Simulation summary

| crystal | symmetry | system | functional | result | measured |
|---|---|---|---|---|---|
| RuAg3Co2 | P3m1 | - | PBEsol+DMFT | coefficient of the T-linear term in the electronic heat capacity 61.32 mJ/(mol K²) | - |
| YCuZn | P-62m | - | DFT-r2SCAN | ΔE_hull 8 meV atom⁻¹; cohesive energy of the solid 3.50 eV atom⁻¹; electronic DOS g(EF) 0.60 per eV per atom; Sommerfeld constant without mass enhancement 4.23 mJ/(mol K²); calculated density 6.50 g/cm^3 | - |
| VAu | P2_1/m, #11 | - | PBEsol+DMFT | coefficient of the T-linear term in the electronic heat capacity 5.560 mJ/(mol K²) | - |
| Ru2Si | Fd-3m, #227 | - | DFT-r2SCAN | ΔE_hull 82 meV atom⁻¹; cohesive energy of the solid 6.11 eV atom⁻¹; electronic DOS g(EF) 0.61 per eV per atom; Sommerfeld constant without mass enhancement 4.32 mJ/(mol K²); calculated density 9.74 g/cm^3 | Ru2Si (Pnma): density 9.749 g/cm³ (X-ray) |
| LaFe2Ga2C | P4/mmm, #123 | - | DFT-r2SCAN | ΔE_hull 174 meV atom⁻¹; cohesive energy of the solid 4.66 eV atom⁻¹; electronic DOS g(EF) 0.42 per eV per atom; Sommerfeld constant without mass enhancement 5.88 mJ/(mol K²); calculated density 7.28 g/cm^3 | - |
| RhCo | I4_1/amd, #141 | (100) surface plane, 7.2 Å film | PBEsol+DMFT | coefficient of the T-linear term in the electronic heat capacity 40.82 mJ/(mol K²) | - |
| TaNbN2 | Pmc21 | - | PBEsol+DMFT | coefficient of the T-linear term in the electronic heat capacity 2.320 mJ/(mol K²) | - |
| La2Ni3 | Cmcm, #63 | - | DFT-r2SCAN | ΔE_hull 12 meV atom⁻¹; cohesive energy of the solid 4.62 eV atom⁻¹; electronic DOS g(EF) 0.80 per eV per atom; Sommerfeld constant without mass enhancement 9.40 mJ/(mol K²); calculated density 7.30 g/cm^3 | - |